Simulation summary

At the PET-OMAD-S (machine-learned potential) level, half-Heusler NiSiTi shows a bulk modulus B of 154 GPa.